Compound	Functional	Shortest distance across [Å]	Interface dipole [eV]
Ta2B(001)/cubic SrZrO3(100)	r2SCAN+rVV10	2.12	2.50
Ti2AlN(0001)/ZnGeO3(0001)	r2SCAN+rVV10	2.34	2.04